Computed values

1. Mg5HgSe4Te2 (P3m1): LDA hole effective mass (harmonic mean over directions) 0.328 m0
2. MgTiZn4 (Pmmm): r2SCAN plasma frequency 3.71 eV, Fermi velocity v$_F$ (rms) 5.29 ×10⁵ m/s, resistivity–mean free path product (ρλ) 20.0 ×10⁻¹⁶ Ω m², lowest free-carrier plasma energy 2.96 eV, highest plasma frequency ω$_p$ in any direction 4.40 eV, resistivity scaling figure of merit ρλ for the best axis 15.1 ×10⁻¹⁶ Ω m²
3. NiPd3Si4 (P21/m), neutral Ni vacancy, Ni-rich: r2SCAN unrelaxed defect formation energy 2.09 eV, change in total magnetic moment 0.0 Bohr magnetons
4. Y2SbSe (Pmmn): r2SCAN+rVV10 abs. cross section per particle volume (small sphere in water, 400–700 nm) 12 μm²/μm³, abs. cross section per particle volume (small sphere in water, 700–1350 nm) 19 μm²/μm³
5. rhombohedral InCuPdLa (R3m): r2SCAN Fermi-level DOS projected onto La 5d orbitals (per eV per La atom) 1.26, Fermi-level DOS projected onto La 4f orbitals (per eV per La atom) 0.096, Fermi-level DOS projected onto Pd 4d orbitals (per eV per Pd atom) 0.30, Fermi-level DOS projected onto Cu 3d orbitals (per eV per Cu atom) 0.18, Fermi-level DOS projected onto In 5s orbitals (per eV per In atom) 0.033, Fermi-level DOS projected onto In 5p orbitals (per eV per In atom) 0.98
6. hexagonal GaSe (gallium monoselenide) (P-6m2), $\mathrm{Va_{Ga}}$, site 2g at 0 0 0.08: r2SCAN+rVV10 with HSE06 band edges (remark: further charges may be stable) number of unpaired electrons in the -1 charge state 0.00, number of unpaired electrons in the -2 charge state 1, number of unpaired electrons in the -3 charge state 0.00
7. rhombohedral BiIn$_2$Te (R-3m): PBEsol (remark: without LO-TO splitting) top zone-centre optical mode 113 cm^-1
8. tetragonal Cd$_2$GeSe$_4$ (I-42m): LDA hole effective mass (harmonic mean over directions) 0.261 m0
9. rhombohedral MoVO$_2$ (R-3m): HSE06 (remark: without LO-TO splitting) top zone-centre optical mode 664 cm^-1
10. rhombohedral DyRbO$_2$ (R-3m), at 300 K: r2SCAN cubic anharmonic force as a percentage of the harmonic force at classical thermal displacements 19, 4ph percentage of the scattering rate of heat-carrying modes 14, coherence contribution to lattice thermal conductivity in percent 2
11. amorphous Mg0.5Zr0.5O0.91N0.39 on GaN: r2SCAN (remark: a learned potential made the glass) dielectric layer mass density 4.284 g/cm^3, electronic contribution to the insulator's dielectric constant 4.499
12. monoclinic PdLaF$_7$ (P2$_1$/c): r2SCAN atomic volume 15 Å³/atom